Simulation summary

| Crystal | Space group | System | Method | Remark | Result |
|---|---|---|---|---|---|
| Co3Al2Si3O12 | Ia-3d | - | PBEsol | - | G_iso 85.9 GPa; orientation-averaged Young's modulus 222 GPa; isotropic Poisson ratio ν 0.294; C11 298 GPa; C12 120 GPa; C13 120 GPa |
| Sr4Cr3O9 | P1 | - | HSE06 | - | calculated band gap 2.4 eV |
| MgZn2(AsO4)2 | P21/c | Li on Mg's site | r2SCAN with HSE06 band edges | further charges may be stable | 300 K emission peak width (FWHM) for capture of a CBM electron by the 0 charge state 0.66 eV |
| BaCuZnAl | R3m | - | r2SCAN+SOC | - | N(E) within ~0.2 eV of EF 0.540 states/eV per atom; mean magnitude of the group velocity on the Fermi surface 4.717 10⁵ m/s |
| (101) Ca4As2S surface | I-42d | top layer a half-occupied layer of As, then CaS, from the bulk band edges | HSE06 | - | CBM depth below vacuum 1.9 eV |
| U2H2I3Br | P3m1 | - | r2SCAN+rVV10 | - | effective mass of conduction electrons within the a–b plane 0.82 m₀; me* along c 8.5 m₀ |
| Y2Pd4InSn3 | P-4m2 | - | r²SCAN | - | spectral position of the reflectivity minimum 420 nm; reflectivity at the dip wavelength 37 % |
| La2O2Se (lanthanum oxyselenide) | P-3m1 | - | HSE06 | - | calculated band gap 3.4 eV |
| Ra4UN4 | C2/m | - | r2SCAN+rVV10 | - | E_exf per unit area 38.9 meV/Å^2; per-atom exfoliation energy 106 meV per atom; monolayer density of states at the Fermi level 0.37 per eV per atom; work function W of the 2D sheet 2.64 eV; single-layer total magnetization 1.11 μB per formula unit |
| Rh3NiAl4 | P4/mmm | - | HSE06 | - | calculated band gap 0.0 eV |
| LuMoO3 | Cmcm | - | r²SCAN | the magnetic order is undecided | largest atomic magnetic moment 0.19 μ_B; spontaneous magnetization 0.00 T; energy gain of the FM state over the most stable alternative spin configuration -2 meV per magnetic atom |
| Ca2Zn7In | P-4m2 | - | r²SCAN | - | mean atoms-in-molecules (AIM) charge on Ca 1.40 e; mean atoms-in-molecules (AIM) charge on Zn -0.37 e; mean atoms-in-molecules (AIM) charge on In -0.19 e |
| ZrRh2Pd | P4/mmm | fixed TiRh2Pd cell | HSE06 | - | N(E) within ~0.2 eV of EF 0.578 states/eV per atom; mean magnitude of the group velocity on the Fermi surface 5.551 10⁵ m/s |
| YNiP2 | I-4m2 | - | r²SCAN | - | C11 224 GPa; C12 85.1 GPa; C13 77.5 GPa; C33 223 GPa; C44 102 GPa; C66 86.8 GPa |
| jadarite (NaLiHSiB3O8) | - | - | r2SCAN+D4 | - | G_iso 38.3 GPa; orientation-averaged Young's modulus 94.4 GPa; isotropic Poisson ratio ν 0.234; C11 128 GPa; C12 29.5 GPa; C13 11.7 GPa |
| Sc5TiIn6 | Immm | - | r²SCAN | doubtful | N(E) within ~0.4 eV of EF 0.495 states/eV per atom; spin polarization near the Fermi level 35.82 % |
| ZnInAlTe4 | I-4 | - | r2SCAN and r2SCAN+rVV10 | - | no 2.833; n (E ∥ c) 2.834 |
| K2NiF4-type distrontium stannate | I4/mmm | nitrogen-on-oxygen substitution (N(O)), Wyckoff position 4c at (0, 0.5, 0) | r2SCAN with HSE06 band edges | further charges may be stable | unpaired-electron count n_unp at a net charge of +3 2; unpaired-electron count n_unp at a net charge of +2 1; unpaired-electron count n_unp at a net charge of 0 1; unpaired-electron count n_unp at a net charge of -1 0.00 |
| NaAlP2Se3S3 | P1 | - | r2SCAN+D3(BJ)-ATM | - | formation energy -0.7 eV per atom |
| IrSiS | P21/c | - | r²SCAN | - | average vibrational frequency of the iridium atoms 156 cm-1; average vibrational frequency of the silicon atoms 381 cm-1; average vibrational frequency of the sulfur atoms 314 cm-1 |
| TiVW2 | Immm | - | r²SCAN | - | (ρλ)_max (worst transport axis) 12.5 ×10⁻¹⁶ Ω m² |
| Ba2NiPuO6 | Fm-3m | - | r2SCAN+U | - | energy above the convex hull 0.0 meV per atom; theoretical density 7.84 g/cc |
| MoPt3 | Pmmn | - | PBEsol | - | bulk modulus 302 GPa |
| Tl3OsF8 | P63mc | - | r²SCAN | - | largest sphere-integrated spin magnetic moment 1.38 μ_B; energy of the lowest competing magnetic order relative to the lowest altermagnetic order -2.4 meV per magnetic atom |